Task: estimate the r2SCAN result for Cu4Zn3 (space group Immm).
Answer: formation enthalpy -0.09 eV/atom

Q: What does r2SCAN give for MgHfSb (space group P4/nmm)?
A: The formation enthalpy is -0.52 eV/atom.

Q: What does BLYP give for rhombohedral lithium niobate (space group R3c)?
A: The formation enthalpy is -2.74 eV/atom.
Measurements on LiNbO3 (R3c) find a formation enthalpy of -1338 kJ/mol.

Task: estimate the r2SCAN+rVV10 result for KNaMg2H2F4 (space group Immm).
Answer: formation enthalpy -2.48 eV/atom

Q: What does MS2 give for rock-salt lanthanum nitride?
A: The formation enthalpy is -1.35 eV/atom.
Experiment gives LaN (Fm-3m) a formation enthalpy of -301.7 kJ/mol, or -1.5633 eV/atom (298 K).

Q: What does PET-MAD-S 1.6 (machine-learned potential) give for Sr4RhAg3 (space group R-3m)?
A: The formation enthalpy is -0.22 eV/atom.

Task: estimate the r2SCAN result for CsAuGeS4 (space group P42/mnm).
Answer: formation enthalpy -0.65 eV/atom

Task: estimate the OFR2 result for Hf2AlC (space group R3m).
Answer: formation enthalpy -0.76 eV/atom

Q: What does r2SCAN give for Mn4NiPd5 (space group C2/m)?
A: The formation enthalpy is -0.42 eV/atom.

Task: estimate the PBEsol result for Ni3Ir (space group Immm).
Answer: formation enthalpy 0.12 eV/atom

Q: What does r2SCAN give for Sc3Mg2Cu (space group P4/mmm)?
A: The formation enthalpy is -0.11 eV/atom.

Task: estimate the r2SCAN result for SrAgSn (space group P-6m2).
Answer: formation enthalpy -0.56 eV/atom

Q: What does r2SCAN+rVV10 give for KCaAsCl6 (space group P312)?
A: The formation enthalpy is -1.80 eV/atom.

Task: estimate the r2SCAN+rVV10 result for Mg2WSe5 (space group P1).
Answer: formation enthalpy -0.91 eV/atom

Q: What does r2SCAN+rVV10 give for Ba4SnTe5 (space group I4/mmm)?
A: The formation enthalpy is -1.70 eV/atom.

Task: estimate the LDA result for Cd6Te5Se (space group Cm) (remark: doubtful: it includes the strain energy of another functional's geometry).
Answer: formation enthalpy -0.36 eV/atom

Task: estimate the r2SCAN+rVV10 result for Y3InO (space group P1).
Answer: formation enthalpy -1.53 eV/atom

Q: What does r2SCAN+rVV10 give for Pb5Te6 (space group C2/m)?
A: The formation enthalpy is -0.33 eV/atom.

Q: What does PBEsol give for CdHgZn4S4Se2 (space group Cm)?
A: The formation enthalpy is -0.64 eV/atom.

Task: estimate the r2SCAN+SOC result for Ga5NAs4 (space group Imm2) (remark: doubtful: it includes the strain energy of another functional's geometry).
Answer: formation enthalpy -0.35 eV/atom

Q: What does HSE06+D3(BJ) give for arsenic pentasulfide (As2S5) (space group C2/m) (remark: doubtful: it includes the strain energy of another functional's geometry)?
A: The formation enthalpy is -0.02 eV/atom.
As measured, As2S5 (amorphous) has a formation enthalpy of -146 kJ/mol (298.15 K).

Task: estimate the MACE-MPA-0 (machine-learned potential) result for IrNiCu3Al5 (space group P4mm).
Answer: formation enthalpy -0.44 eV/atom

Q: What does r2SCAN+D3(BJ) give for Y5NbZn6 (space group Immm) (remark: doubtful: it includes the strain energy of another functional's geometry)?
A: The formation enthalpy is -0.28 eV/atom.

Q: What does r2SCAN give for TaGaAl (space group Cmcm)?
A: The formation enthalpy is -0.28 eV/atom.

Q: What does r2SCAN give for Na4MoO2N2 (space group P-1)?
A: The formation enthalpy is -1.25 eV/atom.

Q: What does r2SCAN give for GeIrO3 (space group Pm)?
A: The formation enthalpy is -1.29 eV/atom.

Q: What does r2SCAN give for ordered Mn5Ge1.5Si1.5 (space group P-62m)?
A: The formation enthalpy is -0.27 eV/atom.

Task: estimate the PET-OMat-S (machine-learned potential) result for LaSc2In3 (space group P4/mmm).
Answer: formation enthalpy -0.46 eV/atom

Task: estimate the r2SCAN+rVV10 result for CrGeO5 (space group P4/n).
Answer: formation enthalpy -1.59 eV/atom

Q: What does r2SCAN give for GaMo3N5 (space group Cm)?
A: The formation enthalpy is -0.49 eV/atom.

Task: estimate the LAK result for Ge6TeSe5 (space group Cm) (remark: doubtful: it includes the strain energy of another functional's geometry).
Answer: formation enthalpy -0.06 eV/atom

Q: What does PET-MAD-S 1.6 (machine-learned potential) give for SrCa3Ir2Ag2N2 (space group Pmna)?
A: The formation enthalpy is -0.58 eV/atom.